Simulation summary

formula & symmetry & case & theory & remark & result \\
\hline
Pb4GeTeS4 (10-14) & No. 160 & - & r²SCAN+rVV10 & - & surface energy γ 0.4 J/m² \\
CuAl3As2Se2 & No. 115 & Al on the Cu site, growth conditions giving the lowest defect formation energy & r²SCAN with HSE06 band edges & further charges may be stable & energy of formation for net charge +2 with the electron chemical potential at the VBM -0.63 eV; energy of formation for net charge +1 with the electron chemical potential at the VBM 1.26 eV; energy of formation for net charge 0 with the electron chemical potential at the VBM 2.42 eV \\
BaAgAuBi2 & No. 11 & - & r²SCAN+rVV10 & - & Bi 6s orbital occupancy per atom 1.9; centroid of the occupied Bi 6s PDOS (EF = 0) -11.08 eV; Bi 6p orbital occupancy per atom 3.9; centroid of the occupied Bi 6p PDOS (EF = 0) -2.75 eV \\
La2Cu3Zn4Ga & No. 115 & - & DFT-r2SCAN & - & 5d-projected local density of states at the Fermi level per eV per lanthanum atom 1.46; 4f-projected local density of states at the Fermi level per eV per lanthanum atom 0.11; 3d-projected local density of states at the Fermi level per eV per copper atom 0.094; 3d-projected local density of states at the Fermi level per eV per zinc atom 0.013; 4s-projected local density of states at the Fermi level per eV per gallium atom 0.051; 4p-projected local density of states at the Fermi level per eV per gallium atom 0.61 \\
LiEuGaF6 & No. 163 & - & DFT-r2SCAN & - & formation energy relative to the convex hull 45 meV atom⁻¹; E_coh 4.71 eV per atom; D_calc 4.75 g cm⁻³ \\
MgMn2MoO6 & No. 73 & - & r²SCAN+U & - & formation energy -2.2 eV per atom \\
Al3GaPSb3 & No. 38 & - & DFT-HSE06 & - & formation energy -0.3 eV per atom \\
Pd12Au3Sb & Im-3m & - & DFT-r2SCAN & - & B0 175 GPa \\
Ra2CuScO4 & No. 123 & - & DFT-r2SCAN & - & first-neighbor distance r(Cu–O) 1.79 angstrom; first-neighbor distance r(Sc–O) 2.10 angstrom; first-neighbor distance r(Ra–O) 2.84 angstrom \\
P6/mmm TaB2(10-11) on P2/c InNbO4(110) & - & - & r²SCAN+rVV10 & - & minimum distance across the interface d_min 1.46 angstrom; interface dipole 0.38 eV \\
La2Pd4Ge3As & No. 99 & - & DFT-r2SCAN & - & avg. Im ε_inter for λ from 800 to 2500 nm 21 \\
Cd2Hg3STe4 & No. 8 & -2.4% uniaxial deformation along [010], cell otherwise fixed & DFT-r2SCAN & without LO-TO splitting & highest-frequency Γ mode without LO–TO splitting 262 1/cm \\
InMgTiCl6 & No. 149 & - & DFT-PBEsol & - & B0 21 GPa \\
HfGe2 (021) (Cmcm)/TaN (100) (Fm-3m) junction & - & - & r²SCAN+rVV10 & - & ideal work of separation (W_sep) 1.73 J/m²; minimum distance across the interface d_min 2.13 angstrom; contact potential difference Φ(HfGe2) − Φ(TaN) 1.65 eV \\
Cd4BeS5 & I-4 & Cl on S's site, site 2c at 0 0.5 0.25 & DFT-HSE06 & - & transition level ε(0/+1) measured from the VBM 2.56 eV; donor ionization energy (0/+1) 0.03 eV \\
Na3Y3HfS8 & No. 166 & - & DFT-HSE06 & - & theoretical bandgap 2.9 eV \\
Cr2PdTe6 & No. 162 & uniaxially strained by -0.5% along [11-20] & DFT-HSE06 & - & theoretical bandgap 0.0 eV \\
ordered LiBr0.5Cl0.5 & No. 156 & - & DFT-r2SCAN & - & electron effective mass 0.48 m_0 \\
ScAl7N8 & Cm & - & DFT-r2SCAN & signs depend on the cell's orientation & electronic term of the EO tensor element r11 0.13 pm/V; electronic term of the EO tensor element r23 -0.62 pm/V; electronic term of the EO tensor element r42 -0.62 pm/V; electronic term of the EO tensor element r33 0.60 pm/V; electronic term of the EO tensor element r21 0.38 pm/V; electronic term of the EO tensor element r31 0.39 pm/V \\
ScZr4TiSi4 & No. 83 & - & DFT-r2SCAN & - & 3d-projected local density of states at the Fermi level per eV per scandium atom 0.85; 4d-projected local density of states at the Fermi level per eV per zirconium atom 0.73; 3d-projected local density of states at the Fermi level per eV per titanium atom 0.97; 3p-projected local density of states at the Fermi level per eV per silicon atom 0.080 \\
La3Rh7P4 & No. 12 & - & DFT-r2SCAN & - & La 5d orbital occupancy per atom 2.2; centroid of the occupied La 5d PDOS (EF = 0) -3.11 eV; La 4f orbital occupancy per atom 0.2; centroid of the occupied La 4f PDOS (EF = 0) -2.17 eV; Rh 4d orbital occupancy per atom 8.3; centroid of the occupied Rh 4d PDOS (EF = 0) -2.69 eV \\
SrAu2GeSe4 & No. 23 & - & r²SCAN+rVV10 and r²SCAN & signs depend on the cell's orientation & piezoelectric stress coefficient e14 0.40 C/m2; piezoelectric stress coefficient e25 0.11 C/m2; piezoelectric stress coefficient e36 0.97 C/m2 \\
Al (111)/PbWO4 (101) (scheelite structure) & - & - & r²SCAN+rVV10 with HSE06 band edges & - & Ec − EF at the interface 1.50 eV \\
amorphous zirconium-oxygen (33.3 at.% Zr and 66.7 at.% O) & - & I at the O position, arithmetic mean over sites & DFT-HSE06 & this method missed its lab check; a learned potential made the glass; only 3 of 6 sites gave a value & vertical charge transition level above the VBM, charge 0 to +1 3.60 eV; unrelaxed charge transition level, energy below E_CBM, 0 → +1 in the 0 geometry 1.68 eV \\